Computed values

Cr$_3$CoY$_4$O$_{12}$ (#2), T = 600 K by r2SCAN+U -> cubic force at classical thermal amplitudes (% of harmonic) 19, 4ph percentage of the scattering rate of heat-carrying modes 9, coherences' conductivity κ$_C$ as a percentage of total lattice thermal conductivity 13
Au$_2$K$_3$Br$_5$ (#139) by evGW@r2SCAN -> calculated band-gap energy 1.47 eV
BaP8 (P-1) by DFT-r2SCAN -> elastic shear modulus 28.5 GPa, E-modulus 69.6 GPa, Poisson's ratio 0.22, mass per unit volume 3.15 g/cm3, bulk modulus of elasticity 40.4 GPa, Ranganathan–Ostoja-Starzewski anisotropy index 0.65
ordered Ba$_{0.5}$Ca$_{0.5}$Br$_2$ (#13) by r2SCAN+rVV10 -> magnitude of e²qQ/h at the Ca site 1.10 MHz, highest Ca NQR frequency 0.211 MHz
PtCoO$_2$(01$\bar{1}$2) on Sr$_2$ZnN$_2$(110) by r2SCAN+rVV10 with HSE06 band edges (remark: this method failed a lab check: a barrier's change between two metals on one substrate) -> n-type Schottky barrier 0.83 eV, p-type Schottky barrier 0.79 eV
Rh5CuZn4 (P4/mmm) by DFT-r2SCAN -> principal component of the electric field gradient at the copper site 0.51 ×10²¹ V/m², EFG asymmetry parameter η at the Cu site 0.00, magnitude of e²qQ/h at the Cu site 2.69 MHz, highest Cu NQR frequency 1.35 MHz
Al$_5$Ni$_2$RuCo$_2$ (#99), -1.5% [001] uniaxial strain by DFT-PBEsol -> volume per atom 11.8 Å^3/atom
CaNi2Al10 (Cmcm) by DFT-r2SCAN -> principal component of the electric field gradient at the calcium site -0.49 ×10²¹ V/m², EFG asymmetry parameter η at the Ca site 0.69, magnitude of e²qQ/h at the Ca site 0.484 MHz, highest Ca NQR frequency 0.099 MHz, principal component of the electric field gradient at the nickel site 0.86 ×10²¹ V/m², EFG asymmetry parameter η at the Ni site 0.94
Rb$_4$H$_4$Te$_2$O$_{10}$·10H$_2$O (#2) by r2SCAN shifted to the HSE06 gap -> n (λ = 589 nm, E at 39° to b) 1.55, index of refraction at 589 nm for light polarized 48° from the c-axis 1.57, index of refraction at 589 nm for light polarized 42° from the c-axis 1.58
Cu$_2$Ag$_2$Ir$_3$ (#107) by SevenNet-0 (machine-learned potential) -> volume per atom 14.7 Å^3/atom
Zn$_4$AgTi$_5$ (#123) by DFT-r2SCAN -> density of states at the Fermi level 0.52 per eV per atom
Os$_2$CuBa$_3$O$_9$ (#12) by DFT-r2SCAN -> calculated band-gap energy 0.00 eV
beta-vanadium(V) oxide, oxygen-site sulfur (S$_\text{O}$), atomic position 2e: 0.68, 0.25, 0.0 by r2SCAN+rVV10 with HSE06 band edges (remark: further charges may be stable) -> number of unpaired electrons in the +4 charge state 0.00, number of unpaired electrons in the +2 charge state 0.00, number of unpaired electrons in the +1 charge state 1, number of unpaired electrons in the 0 charge state 0.00
magnesium telluride (#187) by DFT-r2SCAN -> net spin moment 0.00 μB/atom
beta-tin, biaxially strained by +2.4% in the (100) plane by DFT-PBEsol -> bulk resistivity at room temperature 11.3 μΩ-cm; vs observed: unstrained Sn (body-centred tetragonal, I41/amd): resistivity 11.5 μΩ cm (298 K)
Fe$_2$ScBP (#107) by DFT-r2SCAN -> principal component of the electric field gradient at the scandium site -1.63 ×10²¹ V/m², EFG asymmetry parameter η at the Sc site 0.00, magnitude of e²qQ/h at the Sc site 8.67 MHz, highest Sc NQR frequency 1.86 MHz, principal component of the electric field gradient at the iron site -1.12 ×10²¹ V/m², EFG asymmetry parameter η at the Fe site 0.69
C$_{10}$H$_{17}$Cl$_4$N$_3$V (#2) by DFT-HSE06 -> largest absolute integrated magnetization in any V atomic sphere 0.82 μB, largest absolute integrated magnetization in any N atomic sphere 0.12 μB
neptunium sesquicarbide (#220) by DFT-r2SCAN -> elastic constant C$_{11}$ 240 GPa, elastic constant C$_{12}$ 53.0 GPa, elastic constant C$_{44}$ 80.5 GPa
InCrHf$_2$ (#123), +0.8% [100] uniaxial strain by DFT-PBEsol (remark: doubtful: differences from other cells or methods may come from unequal k-meshes, smearings or other settings) -> lowest Γ-point phonon frequency excluding acoustic modes (imaginary reported as negative) 84.79 cm-1
Mo3Zn2N (P4132), neutral Zn vacancy, Zn-rich by r2SCAN+rVV10 -> defect formation enthalpy ΔH$_f$ 1.60 eV
Al$_{14.4}$In$_{13.7}$Sn$_{9.9}$O$_{62}$ glass by r2SCAN+rVV10 (remark: a learned potential made the glass) -> mass density ρ$_m$ 5.624 g/cm3, E-modulus 128.668 GPa, mean cation coordination number 5.273, average distance between bonded atoms 2.010 Å, formation energy per atom -2.293 eV per atom
TiGaI$_4$ (#12) by r2SCAN+U+rVV10 -> density of states effective mass of holes 0.43 mₑ, N$_v$ at 300 K 7.2e+18 per cm³, energy separation to the next valence band of the same spin 0.80 eV
Cr$_4$InAuS$_8$ (#216), T = 300 K by DFT-r2SCAN -> median mean free path of heat carriers 11 nm, median v$_g$ of heat-carrying phonons 2.1 km/s, median relaxation time of heat-carrying phonons 6.1 ps
spinel CrLiGeO$_4$ (#74) by r2SCAN+U shifted to the HSE06 gap -> static refractive index n(0) 1.91, ε$_{inf}$ 3.64, real refractive index (589 nm) 1.94, long-wavelength Δn 0.030, birefringence at a wavelength of 589 nm 0.035, Abbe's number 42
Zr3V2CrAs3 (I4/mmm), double counting: fixed, bands: pbesol, kelvin: 600 by PBEsol+DMFT at 600 K with a fixed double counting -> magnetic-ion share of the DMFT DOS at the gap edge where that share is smaller (0 if gapless or if a wide band sets the gap) 0.00 %
Pt$_8$IrFe$_2$ (#12) by DFT-r2SCAN -> calculated band-gap energy 0.00 eV
Y2SiO5 (P21/c), electrons by r2SCAN with spin–orbit coupling -> Seebeck coefficient at 600 K and a carrier concentration of 1e+18 cm⁻³ -673 μV/K, Seebeck coefficient at 600 K and a carrier concentration of 1e+19 cm⁻³ -475 μV/K, Seebeck coefficient at 600 K and a carrier concentration of 1e+20 cm⁻³ -284 μV/K, Seebeck coefficient at 600 K and a carrier concentration of 1e+21 cm⁻³ -126 μV/K
AgLaBaO$_3$ (#11) by DFT-r2SCAN -> static k value 15.4
B$_2$AlInPAs$_3$ (#8) by TASK -> hole effective mass (harmonic mean over directions) 0.258 mₑ
CuRh$_9$Ti$_2$ (#123), neutral interstitial hydrogen (H$_\text{i}$), supercell of 48 atoms by optPBE-vdW -> D(E) averaged from about 0.4 eV below to about 0.4 eV above E$_F$ 0.915 states/eV per atom
NaSi$_2$N$_3$ (#36) by DFT-r2SCAN -> VB1–VB2 splitting 0.21 eV
CrLa$_2$CaO$_6$ (#2) by r2SCAN+U -> ⟨V$_{Bader}$⟩(Ca) 10.5 Å^3, ⟨V$_{Bader}$⟩(La) 18.6 Å^3, ⟨V$_{Bader}$⟩(Cr) 6.7 Å^3, ⟨V$_{Bader}$⟩(O) 12.9 Å^3